First-principles data

Ca3TiO5 (P1, no. 1) by r2SCAN -> unit cell volume 125.3 Å³, number of atoms in the cell 9
CaPbO2 (C2/c) by r2SCAN -> unit cell volume 257.3 Å³, number of formula units Z 4
NaCl-type SnSe by r2SCAN -> unit cell volume (Z = 4) 217.3 Å³
C54 TiGe2 by PET-OMat-S (machine-learned potential) -> unit cell volume 388.6 Å³, number of formula units Z 8